[r²SCAN] Ga₅PtEr (space group P4/mmm): logarithmic average phonon frequency ω_log in r2SCAN = 11.2 meV, λL (clean limit, r2SCAN) = 40 nm, coherence length ξ of the defect-free superconductor calculated with the r2SCAN functional = 435 nm, relative spread of the superconducting gap Δk across the Fermi surface in r2SCAN = 29 %, electron–phonon coupling constant times mean square phonon energy in r2SCAN = 110 meV², clean-limit depairing current density = 14 MA/cm²